Computed values

| formula | space group | method | result |
|---|---|---|---|
| MgMn2O4 | I41/amd | r²SCAN+U | 1D u_rms(Mg) at 0 K 0.049 Å; 1D u_rms(Mn) at 0 K 0.039 Å; 1D u_rms(O) at 0 K 0.054 Å |
| Ba2H3I | P-3m1, No. 164 | DFT (r2SCAN) | 1D u_rms(Ba) at 0 K 0.042 Å; 1D u_rms(H) at 0 K 0.160 Å; 1D u_rms(I) at 0 K 0.047 Å |
| Cu2HgSiS4 | I-42m | DFT (r2SCAN) | 1D u_rms(Cu) at 0 K 0.054 Å; 1D u_rms(Hg) at 0 K 0.043 Å; 1D u_rms(Si) at 0 K 0.047 Å; 1D u_rms(S) at 0 K 0.050 Å |
| InAl3(BO3)4 | R32, No. 155 | DFT (r2SCAN) | 1D u_rms(In) at 0 K 0.034 Å; 1D u_rms(Al) at 0 K 0.042 Å; 1D u_rms(B) at 0 K 0.049 Å; 1D u_rms(O) at 0 K 0.051 Å |
| NaInO2 | R-3m | DFT (r2SCAN) | 1D u_rms(Na) at 0 K 0.062 Å; 1D u_rms(In) at 0 K 0.032 Å; 1D u_rms(O) at 0 K 0.054 Å |
| YBr3 (yttrium tribromide) | R-3, No. 148 | r²SCAN+rVV10 | 1D u_rms(Y) at 0 K 0.047 Å; 1D u_rms(Br) at 0 K 0.055 Å |
| La3Cu4P4O2 | I4/mmm, No. 139 | DFT (r2SCAN) | 1D u_rms(La) at 0 K 0.033 Å; 1D u_rms(Cu) at 0 K 0.052 Å; 1D u_rms(P) at 0 K 0.050 Å; 1D u_rms(O) at 0 K 0.056 Å |
| enargite-type Cu3SbS4 | - | DFT (r2SCAN) | 1D u_rms(Cu) at 0 K 0.053 Å; 1D u_rms(Sb) at 0 K 0.038 Å; 1D u_rms(S) at 0 K 0.052 Å |